formula	symmetry	case	functional	remark	result
C7H12Li2O11S	P-1, no. 2	-	r2SCAN+rVV10	-	nearest neighbours (H–O) 0.97 Å; nearest neighbours (H–C) 1.08 Å; nearest neighbours (C–O) 1.26 Å; nearest neighbours (C–C) 1.39 Å; nearest neighbours (O–S) 1.46 Å; nearest neighbours (Li–O) 1.88 Å
Pd3InAl	P21/m	-	r2SCAN meta-GGA	-	plasma frequency 5.28 eV; rms Fermi velocity 7.69 ×10⁵ m/s; resistivity times mean free path 14.5 ×10⁻¹⁶ Ω m²; lowest plasma frequency 4.52 eV; highest plasma frequency 6.20 eV; resistivity times mean free path along best axis 10.8 ×10⁻¹⁶ Ω m²
Ga3Cu2	P-3m1, no. 164	uniaxial strain ε = +2.25% along [0001]	AM05	-	volume 15.0 Å³/atom
BiSnSbO6	P-31c	Sn on Bi's site	r2SCAN with HSE06 band edges	further charges may be stable	zero phonon line (hole capture at charge -1) 1.94 eV; relaxation energy (hole capture at charge -1) 0.76 eV; mean phonon energy (hole capture at charge -1) 61 meV; lower bound on the Huang Rhys factor (hole capture at charge -1) 12.4; classical barrier to nonradiative capture (hole capture at charge -1) 0.46 eV; emission peak if radiative (hole capture at charge -1) 1.18 eV
NiDySb	F-43m, no. 216	-	r2SCAN meta-GGA	-	elastic constant (C11) 211 GPa; elastic constant (C12) 45.9 GPa; elastic constant (C44) 53.1 GPa
In3Te3I	Pnma, no. 62	-	r2SCAN+rVV10	-	hole mass (along b) 1.9 m_e; hole mass (along a) 2.2 m_e; hole mass (along c) 4.5 m_e
RuMn3Zr2	P6_3/mmc, no. 194	-	r2SCAN meta-GGA	-	electrons per atom (filled shells, Zr 4d) 3.1; band centre from the Fermi level (filled shells, Zr 4d) -1.91 eV; electrons per atom (filled shells, Mn 3d) 5.6; band centre from the Fermi level (filled shells, Mn 3d) -2.78 eV; electrons per atom (filled shells, Ru 4d) 7.5; band centre from the Fermi level (filled shells, Ru 4d) -2.54 eV
NaH(100) (Fm-3m) covered by BaSiF6(11-20) (R-3m)	-	-	r2SCAN+rVV10	-	work of separation 0.38 J/m²; shortest distance across 2.28 Å; interface dipole 0.42 eV
Au6Pd5	Cmmm, no. 65	-	r2SCAN meta-GGA	-	states at Fermi level with spin-orbit coupling 0.57 per eV per atom
Hg2Cd3MgTe6	P3m1, no. 156	uniaxial strain ε = +3.6% along [1-100]	r2SCAN meta-GGA	-	lowest optical phonon at the zone centre (negative if imaginary) 16.02 cm⁻¹
Na3La9O3(BO3)8	P-62m	-	r2SCAN meta-GGA	-	rms displacement at 298 K (Na, c) 0.154 Å; rms displacement at 298 K (Na, perpendicular to c) 0.111 Å; rms displacement at 298 K (La, c) 0.071 Å; rms displacement at 298 K (La, perpendicular to c) 0.069 Å; rms displacement at 298 K (B, c) 0.083 Å; rms displacement at 298 K (B, perpendicular to c) 0.073 Å
ordered Cd0.4Hg0.6S0.2Te0.8	Cm, no. 8	neutral Hg-site vacancy (site 1 of 3), 30-atom supercell, elemental reference states	mBEEF	-	formation energy 1.67 eV
Al5ZnIr6	Cmmm, no. 65	-	r2SCAN meta-GGA	-	shear modulus 139 GPa; Young's modulus 351 GPa; Poisson ratio 0.27; density 14 g/cm³; hydrostatic bulk modulus 250 GPa; universal anisotropy index 0.01
PbLa2SrO6	R-3, no. 148	-	GGA-PBEsol	-	elastic constant C13 35.11 GPa; elastic constant C33 112.0 GPa; elastic constant C44 32.37 GPa; Poisson's ratio (Hill average) 0.283; longitudinal speed of sound in a polycrystal 4.557 km/s; transverse speed of sound in a polycrystal 2.506 km/s
FrBa2Nb3O10	P4/mmm	-	r2SCAN shifted to the HSE06 gap	-	refractive index at 589 nm (across c) 2.14; refractive index at 589 nm (along c) 2.16
InCd2Pd3	Cmmm, no. 65	-	r2SCAN meta-GGA	-	mean Bader charge (Pd) -0.49 e; mean Bader charge (Cd) 0.41 e; mean Bader charge (In) 0.65 e
Ba3Pd7Al2	R-3m	-	r2SCAN meta-GGA	-	electrons per atom (filled shells, Ba 5p) 5.9; band centre from the Fermi level (filled shells, Ba 5p) -13.89 eV; electrons per atom (filled shells, Pd 4d) 9.5; band centre from the Fermi level (filled shells, Pd 4d) -3.05 eV; electrons per atom (filled shells, Al 3p) 2.2; band centre from the Fermi level (filled shells, Al 3p) -3.38 eV
Y2MoO12Se3	P-1, no. 2	Mo on the Y site, Wyckoff position 2i (0.2, 0.18, 0.17)	r2SCAN with HSE06 band edges	-	unpaired electrons (charge +3) 0.00; unpaired electrons (charge +2) 1; unpaired electrons (charge +1) 2; unpaired electrons (charge 0) 1; unpaired electrons (charge -1) 0.00; unpaired electrons (charge -2) 1
In17Sr2	R-3m, no. 166	-	r2SCAN meta-GGA	-	permittivity at 633 nm (ε1) -27; permittivity at 633 nm (ε2) 20
CuScS2	Pnma	-	r2SCAN meta-GGA	-	rms displacement along one axis at 0 K (Cu) 0.053 Å; rms displacement along one axis at 0 K (Sc) 0.048 Å; rms displacement along one axis at 0 K (S) 0.050 Å
Hf7CeO16	P-1, no. 2	-	r2SCAN meta-GGA	-	magnetic moment 0.00 μB/atom
AlZnPtRh	F-43m, no. 216	-	r2SCAN meta-GGA	-	colour CIELAB (L*) 74; colour CIELAB (a*) 3; colour CIELAB (b*) 6; colour CIELAB (C*) 7
Sc3GeSe2	Immm, no. 71	-	r2SCAN meta-GGA	-	elastic constant (C44) 46.7 GPa; elastic constant (C55) 76.0 GPa; elastic constant (C66) 46.3 GPa
Zr2AgF11	Ibam, no. 72	-	HSE06 hybrid DFT	-	calculated least direct gap 2.82 eV; calculated band gap with spin-orbit coupling 2.81 eV
Cd4Te3Se	P-43m	Te 3d core level, reference: NiTe2, in space group 164	r2SCAN meta-GGA	-	binding energy from the valence band top 571.94 eV; binding energy shift -0.68 eV; initial state part of the shift -1.62 eV; screening part of the shift 0.94 eV
1T-TaS2	P-3m1, no. 164	In incorporated on the Ta sublattice, substituted fraction x = 1/9	r2SCAN meta-GGA	doubtful: it includes the strain energy of another functional's geometry	substitution energy 2.31 eV
ikunolite (Bi4S3)	R-3m	-	r2SCAN+rVV10	-	magnetic moment 0.00 μB/atom
Zr4AuC2S	P-6m2	-	r2SCAN meta-GGA	-	interband ε2 (3 eV) 11; interband ε2 (5 eV) 8.2
3C-SiC	F-43m, no. 216	O incorporated on the C sublattice next to C on the Si site	r2SCAN meta-GGA	-	transition level above valence band (+2/+1) 0.88 eV
Co8HfMg3	P3m1, no. 156	-	r2SCAN meta-GGA	-	magnetic moment 0.99 μB/atom
Cs2AsTe3	P21/c	-	r2SCAN+rVV10	-	magnetic moment 0.00 μB/atom
Sr2YTaO6	P21/c	-	r2SCAN meta-GGA	-	field gradient Vzz (Sr) -4.70 ×10²¹ V/m²; field gradient's asymmetry (Sr) 0.28; quadrupole coupling size (Sr) 34.7 MHz; highest NQR line (Sr) 5.74 MHz; field gradient Vzz (Y) 1.50 ×10²¹ V/m²; field gradient's asymmetry (Y) 0.11